orthorhombic CGe2Si5 in Pmm2 | GFN1-xTB (tight binding) | cell volume V (8 atoms) 153.7 Å³
orthorhombic Ba2InGaO5 in Imma | r²SCAN | cell volume V 565.9 Å³ | number of formula units Z 4
orthorhombic TiAu4Zn3 in Cmmm | GGA-PBEsol | cell volume V 250.1 Å³ | number of atoms in the cell 16
tetragonal Pd12NiSn3 in P4/mmm | MACE-MPA-0 (machine-learned potential) | cell volume V (Z = 1) 257.5 Å³
cubic Sr2NiTaO6 in Fm-3m | r²SCAN | cell volume V (40 atoms) 482.2 Å³
orthorhombic CoNiSi in Pnma | r²SCAN | cell volume V (12 atoms) 125.6 Å³
rhombohedral Ba4MgSe5 in R-3m | GGA-PBEsol | cell volume V (hexagonal axes) 953.5 Å³ | number of formula units Z 3
AgTaO3 in Pm-3m | MACE-MPA-0+D3(BJ) (machine-learned potential) | cell volume V (5 atoms) 63.37 Å³ | volume per atom 12.67 Å³
Rh5Co in P-3m1 | r²SCAN | cell volume V 80.23 Å³ | number of formula units Z 1
tetragonal Ta4N5 in I4/m | r²SCAN | cell volume V (Z = 2) 201.9 Å³ | volume per atom 11.21 Å³
Cd3Hg3SeTe5 in Cm | PET-MAD-S 1.6+D3(BJ) (machine-learned potential) | cell volume V (24 atoms) 809.0 Å³
TaTiSiGe in Pm | PET-OMat-S (machine-learned potential) | cell volume V 126.2 Å³ | number of formula units Z 2
hexagonal TiNbSi in P-62m | r²SCAN | cell volume V (9 atoms) 142.6 Å³
tetragonal TaNb2Bi in I4/mmm | r²SCAN | cell volume V (16 atoms) 355.0 Å³
hexagonal ZrTc2 in P6_3/mmc | r²SCAN | cell volume V 204.0 Å³ | number of atoms in the cell 12 | volume per atom 17.00 Å³
Li2La2GaSi2 in Cmc21 | GGA-PBEsol | cell volume V 588.9 Å³ | number of atoms in the cell 28
tetragonal Mo2N in P4_2/mnm | GGA-PBEsol | cell volume V (6 atoms) 72.97 Å³ | volume per atom 12.16 Å³
rhombohedral PbTiH4 in R-3m | optB88-vdW | cell volume V (hexagonal axes, Z = 3) 201.8 Å³
fcc Ir in Fm-3m | GGA-PBE | cell volume V (4 atoms) 57.68 Å³
cubic CrSi63 in P-43m | r²SCAN | cell volume V (Z = 1) 1294 Å³
Cd5S4Br2 in P-4m2 | HSE06+D3 | cell volume V 292.3 Å³ | number of atoms in the cell 11 | volume per atom 26.57 Å³
rhombohedral Zn2SSe in R3m | GGA-PBEsol | cell volume V (hexagonal axes, 24 atoms) 498.0 Å³
CdLaZnIn2 in I-4m2 | PBEsol+D3(BJ) | cell volume V (Z = 2) 229.3 Å³
monoclinic Hf2AlN in C2/m | r²SCAN | cell volume V (Z = 2) 125.5 Å³ | volume per atom 15.69 Å³